Calculated properties

With r2SCAN+rVV10, we obtain for monoclinic Ba-Sr-Pd compound Ba7SrPd3 [Cm] a nearest neighbours (Sr–Pd) of 3.08 Å and a nearest neighbours (Ba–Pd) of 3.10 Å.

With r2SCAN, we obtain for amorphous B42Al39Ba19 oxide (remark: a learned potential made the glass) a static dielectric constant of 7.308.

Calculations on orthorhombic NiSi2 (nickel disilicide) [Cmce] with PBEsol yield an electron-phonon coupling constant λ of 0.301 and an electrons' mean free path at 300 K of 9.947 nm.

With r2SCAN, we obtain for the (331) surface of C15 CaPd2 [Fd-3m] a surface energy of 1.24 J/m².

With r2SCAN, we obtain for tetragonal Pd-Au-In compound Pd4Au4In [I4/mmm] an absorption of a small sphere in water (400 to 700 nm) of 22 μm²/μm³ and an absorption of a small sphere in water (700 to 1350 nm) of 5.3 μm²/μm³.

With r2SCAN+U, we obtain for cubic strontium nickel hafnium oxide (Sr2NiHfO6) [Fm-3m] an electron density of states mass of 4.7 m_e, an effective density of conduction states at 300 K of 2.6e+20 per cm³, a distance to the next conduction band of 0.00 eV, a hole mass of 1.9 m_e, a hole density of states mass of 5.5 m_e and an effective density of valence states at 300 K of 3.3e+20 per cm³.

With r2SCAN shifted to the HSE06 gap, we obtain for monoclinic HgZnP2O7 [C2] an onset of direct absorption at 1 per μm of 4.94 eV, a calculated onset above band gap of 1.04 eV, an onset of direct absorption at 10 per μm of 5.49 eV, a direct absorption at 589 nm of 0.00 per μm and an efficiency of an ideal solar cell 0.5 μm thick by direct absorption of 0.0 %.

Calculations on monoclinic yttrium copper selenide (YCuSe2) [P21/c] with r2SCAN yield a mean Bader charge (Y) of 1.95 e, a mean Bader charge (Cu) of 0.33 e and a mean Bader charge (Se) of -1.14 e.

Calculations on tetragonal Nb-Ir-Ga compound Nb5Ir4Ga [P4/mmm] with r2SCAN yield a formation energy of -0.54 eV per atom.

With HSE06, we obtain for the complex formed by a vacant O site and a vacant Sc site in cubic scandium oxide [Ia-3] (remark: the host may rearrange around v_O–v_Sc(+2); the host may rearrange around v_Sc(+2); a lower state of v_Sc(+2) may be missing) a binding energy (positive if they attract) (Fermi level at the host's own trapped hole's level) of 0.21 eV.

With r2SCAN+U, we obtain for triclinic BaSrCeCrO6 [P1] a field gradient Vzz (Ba) of -2.90 ×10²¹ V/m², a field gradient's asymmetry (Ba) of 0.33, a quadrupole coupling size (Ba) of 16.5 MHz, a highest NQR line (Ba) of 8.42 MHz, a field gradient Vzz (Sr) of -2.04 ×10²¹ V/m² and a field gradient's asymmetry (Sr) of 0.40.

With r2SCAN with HSE06 band edges, we obtain for a Hf5Si3 contact to Si(110), with In segregated at the interface (remark: this method failed its lab check) an electron barrier of 0.64 eV and a hole barrier of 0.48 eV.